PBEsol run on ReFePt4Ga2 (R-3m, #166) (remark: doubtful; another spin order may be lower) finished: net moment = 2.53 μB/formula unit
r2SCAN+rVV10 run on Cs3InSb2 (C2/m, #12) finished: magnetic moment = 0.00 μB/formula unit
r2SCAN+U run on CaLaFeVO6 (Pc, #7) finished: total magnetic moment = 0.00 μB per formula unit
HSE06 run on MnS (P63/mmc) finished: magnetic moment = 0.00 μB per formula unit
PBE run on La2RuScO6 (P4/mmm, #123) (remark: doubtful; another spin order may be lower) finished: total spin moment = 0.67 μB/formula unit
r2SCAN+U run on WMoO6 (Pc, #7) finished: total spin moment = 0.00 μB per formula unit
r2SCAN run on Cr3ReN (P4/mmm, #123) finished: total magnetic moment = 1.58 μB per formula unit
r2SCAN run on LuScBe2Ga2 (P-6m2, #187) finished: net moment per formula unit = 0.00 μB